- Sr3MgAs6O18I2 (space group R3): r²SCAN+rVV10 density ρ 4.74 g/cm³, formation energy ΔE_cp relative to the most competing phases 17 meV atom⁻¹, cohesive energy E_c 4.61 eV/atom
- InAl3P3Sb (space group Pmm2), +1.5% biaxial strain in the (001) plane: DD-PBE0 calculated E_gap 1.6 eV
- SiCl3Br (space group Pmn2_1): rVV10 calculated smallest valence-to-conduction band gap at the same k-point 4.473 eV
- Np2Mo3Si4 (space group P2_1/c): r²SCAN local magnetic moment on Np 3.39 Bohr magnetons
- SnSiGe2 (space group P3m1), +3% uniaxial strain along [1-100]: GFN1-xTB (tight binding) wavenumber of the lowest-lying optical phonon at the Brillouin zone centre (negative if imaginary) 25.91 cm^-1
- Sr6YAl(BO3)6 (space group R-3): r²SCAN rms displacement of B along c at 298 K 0.072 Å, rms displacement of B perpendicular to c at 298 K 0.077 Å, rms displacement of O along c at 298 K 0.083 Å, rms displacement of O perpendicular to c at 298 K 0.091 Å
- BaAl4O7 (space group Pmn21), Co on Al's site, site 4b at 0.25 0.18 0.47: r²SCAN with HSE06 band edges zero-phonon line for hole capture in charge state -1 3.36 eV, Franck–Condon shift for hole capture at charge -1 1.20 eV, average phonon energy for hole capture in charge state -1 73 meV, lower limit on the Huang–Rhys factor for hole capture by a center of charge -1 16.5, luminescence peak if a centre of charge -1 captures a hole radiatively 2.17 eV
- Ta3NbV2C6 (space group P3m1): HSE density of states N(E) averaged over approximately E_F ± 0.4 eV 0.303 states/eV per atom
- AlBiSe (space group Pnma), on the lattice of AlBiTe: r²SCAN E_onset (α = 10 μm⁻¹) 1.942 eV, R(589 nm) 32.67 %, index of refraction n for 589 nm light 3.558, index of refraction n for 193 nm light 1.386, extinction coefficient κ (λ = 193 nm) 1.809
- CaCu2Ga5 (space group Immm): r²SCAN (remark: metallic, and in good metals electrons carry most of the heat) Pugh's ductility index (B/G) 1.84, speed of sound (longitudinal) 4.62 km s⁻¹, S-wave velocity V_S 2.59 km s⁻¹, average speed of sound 2.89 km s⁻¹, Debye temperature (Θ_D) 334 K, minimum lattice thermal conductivity κ_min 0.82 W/(m K)
- HfZn2/3C-SiC (110) Schottky junction: r²SCAN with HSE06 band edges (remark: this method failed its lab check) n-type SBH 0.85 eV, p-type SBH 1.38 eV
- KLiSi2O5 (space group P2_1): r²SCAN powder d_eff 0.16 pm/V, maximum second-order NLO coefficient d for co-polarized fundamental and SH waves 0.23 pm/V, Miller's delta 0.059 pm/V